[r2SCAN+rVV10] BaMgMnTe3 (Cmcm): isochoric molar heat capacity at 50 K = 75.0 J/(mol K), isochoric molar heat capacity at 100 K = 118.2 J/(mol K), isochoric molar heat capacity at 200 K = 140.4 J/(mol K), isochoric molar heat capacity at 298 K = 145.2 J/(mol K), isochoric molar heat capacity at 600 K = 148.8 J/(mol K), isochoric molar heat capacity at 1000 K = 149.4 J/(mol K)
[r2SCAN] ErAgW2O8 (C2/m, #12): vibrational entropy S_vib at T = 50 K = 31 J/(mol K), vibrational entropy S_vib at T = 100 K = 86 J/(mol K), vibrational entropy S_vib at T = 200 K = 188 J/(mol K), vibrational entropy S_vib at T = 298 K = 271 J/(mol K), vibrational entropy S_vib at T = 600 K = 449 J/(mol K), vibrational entropy S_vib at T = 1000 K = 593 J/(mol K)
[PBEsol+DMFT] CaTiS3 (Pm-3m, #221): electronic specific heat coefficient C_el/T = 1.375 mJ/(mol K²)
[r2SCAN] Sc3AlN4 (Cmmm, #65): softest optical mode frequency at q = 0 (negative if unstable) = 182.4 1/cm, α_V/3 (300 K) = 8.560 ppm/K, mode-averaged Grüneisen parameter at room temperature = 1.988, Cp (300 K) = 150.00 J/(mol K), entropy (298.15 K) = 118.96 J/(mol K)
[r2SCAN] Ti5CrRu4 (P4/mmm, #123): energy above the ground-state hull = 18 meV per atom, E_coh = 5.87 eV/atom, N(E_F) = 0.44 per eV per atom, bare Sommerfeld coefficient = 10.3 mJ/(mol K²), mass density = 8.01 g/cm³
[r2SCAN+U] MgMnB2O5 (P-1, #2): isochoric molar heat capacity at 50 K = 14.4 J/(mol K), isochoric molar heat capacity at 100 K = 51.3 J/(mol K), isochoric molar heat capacity at 200 K = 108.0 J/(mol K), isochoric molar heat capacity at 298 K = 140.4 J/(mol K), isochoric molar heat capacity at 600 K = 189.0 J/(mol K), isochoric molar heat capacity at 1000 K = 208.8 J/(mol K)
[r2SCAN] Ba4Zn4N (I4/mmm, #139): energy above the ground-state hull = 79 meV per atom, E_coh = 2.36 eV/atom, N(E_F) = 0.74 per eV per atom, bare Sommerfeld coefficient = 15.75 mJ/(mol K²), mass density = 5.04 g/cm³
[PBEsol+DMFT at 600 K with a fixed double counting] CaRh (Cmcm, #63): share of the density of states projected onto magnetic ions at the poorer gap edge in dynamical mean-field theory (0 if there is no gap or a wide band sets it) = 0.00 %, electronic heat capacity coefficient by DMFT = 4.18 mJ/(mol K²)
[PBEsol+DMFT] Al3Mo2Cu (P4/mmm, #123), +1% biaxial strain in the (001) plane: electronic specific heat coefficient C_el/T = 9.804 mJ/(mol K²)
[r2SCAN, quasi-harmonic to first order, at constant pressure, with the electrons' part, if any] Be2SnSiP4 (I-4): heat capacity at constant pressure at room temperature (r2SCAN) = 157.6 J/(mol K)
[first-order quasi-harmonic phonons in HSE06 (with r2SCAN's k-mesh correction)] Sr2Ca2Dy2NiAl2O11 (C2/m, #12): mean linear thermal expansivity α_V/3 at room temperature from HSE06 = 11.8 ppm/K, mean α_L (HSE06, 300–1000 K) = 13.3 ppm/K, average Grüneisen parameter at room temperature (HSE06) = 1.98, thermal pressure coefficient γ_V at room temperature calculated with HSE06 = 5.35 MPa/K, Reuss bound on the bulk modulus at room temperature calculated with the HSE06 hybrid functional = 146.8 GPa, heat capacity at constant pressure at 300 K by HSE06 = 402 J/(mol K)
[PBEsol+DMFT] Nb2CrFe3 (P63/mmc): electronic specific heat coefficient C_el/T = 32.730 mJ/(mol K²)
[r2SCAN+rVV10] Ba2AuTe3 (Cmcm, #63): energy above the ground-state hull = 111 meV per atom, E_coh = 3.96 eV/atom, N(E_F) = 0.43 per eV per atom, bare Sommerfeld coefficient = 6.12 mJ/(mol K²), mass density = 6.54 g/cm³, formation energy with SOC = -1.328 eV/atom
[r2SCAN+rVV10] tin-arsenic-antimony-tellurium glass (15 at.% Sn, 50 at.% As, 5 at.% Sb and 30 at.% Te) (remark: a learned potential made the glass): phonon entropy S_ph (T = 300 K) = 5.40 k_B per atom, ZPE = 21.9 meV per atom
[PBEsol+DMFT] cubic perovskite BaNbO3 (Pm-3m), +1% biaxial strain in the (111) plane: electronic specific heat coefficient C_el/T = 4.620 mJ/(mol K²)
[r2SCAN, quasi-harmonic to first order, at constant pressure, with the electrons' part, if any] CaB2C14 (Cmmm, #65): heat capacity at constant pressure at room temperature (r2SCAN) = 167 J/(mol K)
[PBEsol] InAlBSb3 (Pmn21, #31): softest optical mode frequency at q = 0 (negative if unstable) = 33.61 1/cm, α_V/3 (300 K) = 4.104 ppm/K, mode-averaged Grüneisen parameter at room temperature = 0.507, Cp (300 K) = 134.52 J/(mol K), entropy (298.15 K) = 204.60 J/(mol K)
[r2SCAN] non-crystalline iron-niobium-silicon (65 at.% Fe, 20 at.% Nb and 15 at.% Si) (remark: a learned potential made the glass; some cells are partly ordered): phonon entropy S_ph (T = 300 K) = 3.48 k_B per atom, ZPE = 38.6 meV per atom
[PBEsol+DMFT] NbAu (P4/mmm), +1% biaxial strain in the (001) plane: electronic specific heat coefficient C_el/T = 4.664 mJ/(mol K²)
[PBEsol+DMFT] HfFe4Pd (F-43m, #216): electronic specific heat coefficient C_el/T = 180.84 mJ/(mol K²)
[PBEsol+DMFT] WMoGe4 (P4/mmm): electronic specific heat coefficient C_el/T = 3.504 mJ/(mol K²)
[r2SCAN] LiEuYS3 (C2/m, #12): energy above the ground-state hull = 4 meV per atom, E_coh = 5.02 eV/atom, N(E_F) = 0.25 per eV per atom, bare Sommerfeld coefficient = 3.54 mJ/(mol K²), mass density = 4.36 g/cm³
[r2SCAN] NbPtGa (F-43m, #216): softest optical mode frequency at q = 0 (negative if unstable) = 188.6 1/cm, α_V/3 (300 K) = 6.218 ppm/K, mode-averaged Grüneisen parameter at room temperature = 1.598, Cp (300 K) = 70.92 J/(mol K), entropy (298.15 K) = 95.46 J/(mol K)
[r2SCAN] Sr2Cu2O5 (Ima2, #46): energy above the ground-state hull = 110 meV per atom, E_coh = 4.55 eV/atom, N(E_F) = 0.23 per eV per atom, bare Sommerfeld coefficient = 4.95 mJ/(mol K²), mass density = 5.43 g/cm³
[PBEsol+DMFT] WCrSi3C5 (P3m1, #156): electronic specific heat coefficient C_el/T = 48.36 mJ/(mol K²)
[r2SCAN] Ti4GaSn (C2/m, #12): energy above the ground-state hull = 72 meV per atom, E_coh = 4.50 eV/atom, N(E_F) = 0.57 per eV per atom, bare Sommerfeld coefficient = 7.98 mJ/(mol K²), mass density = 6.12 g/cm³, formation energy with SOC = -0.365 eV/atom
[r2SCAN] CaCe3P4 (Cmmm, #65): energy above the ground-state hull = 5 meV per atom, E_coh = 5.09 eV/atom, N(E_F) = 1.50 per eV per atom, bare Sommerfeld coefficient = 28.24 mJ/(mol K²), mass density = 4.76 g/cm³
[r2SCAN] Hf3Si (Pm-3m): energy above the ground-state hull = 307 meV per atom, E_coh = 6.22 eV/atom, N(E_F) = 0.60 per eV per atom, bare Sommerfeld coefficient = 5.68 mJ/(mol K²), mass density = 12.17 g/cm³, formation energy with SOC = -0.285 eV/atom
[r2SCAN] Ti9ZnBi2 (P4/mmm, #123): energy above the ground-state hull = 57 meV per atom, E_coh = 4.13 eV/atom, N(E_F) = 0.83 per eV per atom, bare Sommerfeld coefficient = 23.4 mJ/(mol K²), mass density = 7.02 g/cm³, formation energy with SOC = -0.093 eV/atom
[r2SCAN+rVV10] La29.2Al7.9Zr2.4O60.5 glass (remark: a learned potential made the glass): phonon entropy S_ph (T = 300 K) = 2.89 k_B per atom, ZPE = 57.3 meV per atom
[r2SCAN] NaSr3TaO6 (R-3c, #167): isochoric molar heat capacity at 50 K = 44 J/(mol K), isochoric molar heat capacity at 100 K = 114 J/(mol K), isochoric molar heat capacity at 200 K = 194 J/(mol K), isochoric molar heat capacity at 298 K = 229 J/(mol K), isochoric molar heat capacity at 600 K = 261 J/(mol K), isochoric molar heat capacity at 1000 K = 270 J/(mol K)
[r2SCAN] Y2RhIr3P4 (P-4m2, #115): energy above the ground-state hull = 44 meV per atom, E_coh = 5.99 eV/atom, N(E_F) = 0.42 per eV per atom, bare Sommerfeld coefficient = 10.0 mJ/(mol K²), mass density = 10.15 g/cm³, formation energy with SOC = -1.128 eV/atom